crystal & space group & functional & result \\
\hline
HfZr$_{2}$Pd$_{9}$ & P4/mmm, tetragonal & r²SCAN & modulus of rigidity 81.9 GPa; tensile modulus 215 GPa; Poisson's ratio ν 0.31; ρ 11.5 g/cm3; bulk modulus 190 GPa; universal anisotropy index A^U 0.26 \\
La$_{6}$CoRuIn$_{2}$ & Fm-3m, cubic & r²SCAN & modulus of rigidity 19.2 GPa; tensile modulus 50.8 GPa; Poisson's ratio ν 0.32; ρ 6.53 g/cm3; bulk modulus 47.8 GPa; universal anisotropy index A^U 0.04 \\
Ba$_{2}$Sr$_{4}$PbFe$_{4}$O$_{10}$Cl$_{6}$ & P4/mmm, tetragonal & r2SCAN+U & modulus of rigidity 26 GPa; tensile modulus 68 GPa \\
Mn$_{2}$Co$_{4}$Ga$_{2}$C & I4/mmm, tetragonal & r²SCAN & modulus of rigidity 97.9 GPa; tensile modulus 252 GPa; Poisson's ratio ν 0.29; ρ 8.16 g/cm3; bulk modulus 200 GPa; universal anisotropy index A^U 0.25 \\